Simulation summary

r2SCAN+rVV10 gives IBr3Cl (space group P1) a shortest Br–Br distance of 2.39 Å, a shortest I–Cl distance of 2.51 Å and a shortest I–Br distance of 2.65 Å.
r2SCANh predicts that K6Cu3MnTa2Se4S8 (space group Fddd) has a computed band gap of 1.2 eV.
DFT-HSE06 gives Nb on Hf's site in amorphous Hf2Si2O5N2 (mean over sites) (remark: this method failed its lab check in oxides; a learned potential made the glass) an ε(+/0) − E_v of 2.83 eV, a donor ionization energy (+/0) of 1.55 eV, an acceptor ionization energy (0/−) of 3.62 eV and an E_c − ε(0/−) of 0.76 eV.
r2SCAN+rVV10 predicts that Ce2PdCuSb4 (space group P-4m2) has a DOS at E_F of 0.68 per eV per atom.
DFT-PBEsol gives Cs2SnCl5I (space group I4mm) a lowest q = 0 optical phonon frequency ν_opt (minus sign if imaginary) of 25.65 cm^-1, an average ε_∞ of 3.269 and an orientationally averaged refractive index in the long-wavelength limit of 1.808.
DFT-r2SCAN predicts that AuSb (space group Fm-3m) has a shortest Au–Sb distance of 2.85 Å.
r2SCAN with HSE06 band edges gives Fe on Cu's site in Cu2CdGeTeS3 (space group Cm) a zero-phonon line for hole capture in charge state 0 of 0.92 eV, a Franck-Condon shift d_FC for capture of a hole by a center of charge 0 of 0.11 eV, a vertical emission energy for radiative hole capture by the 0 state of 0.81 eV and an emission bandwidth at room temperature for hole capture by a center of charge 0 of 0.17 eV.
DFT-r2SCAN gives Co3Ga2 (space group P4/mmm) (remark: doubtful) an electronic density of states near the Fermi level (within about 0.2 eV) of 0.537 states/eV per atom, a near-E_F spin polarization of -37.59 % and a maximum spin magnetic moment on a single atom of 2.119 μ_B.
DFT-r2SCAN gives GdGa3 (space group P63/mmc) an average volume per atom of 19 A^3/atom.
PET-OMat-S (machine-learned potential) gives Ni5GeAs2 (space group Immm) an average volume per atom of 13 A^3/atom.
r2SCAN+D3(BJ) gives BiSbSTeSe (space group Cm) (ε_biax = +2% in the (100) plane) a lattice parameter a of 19.62 Å, a b-axis length of 4.198 Å, a cell parameter along the c axis of 7.314 Å, a density of 6.311 g/cm3, an average distance from each atom to its closest neighbor of 2.795 Å and a shortest Se–X distance (X in the first shell) of 2.671 Å.
DFT-HSE06 predicts that a (1 1 -1)-oriented Ba3IrO6 surface (space group C2/m) (terminated by O over Ba, from the bulk band edges) has a surface EA of 2.5 eV.